Calculated properties

NiMn3Am4O12 (space group P-1, no. 2) by r2SCAN+U => ΔEf -2.62 eV per atom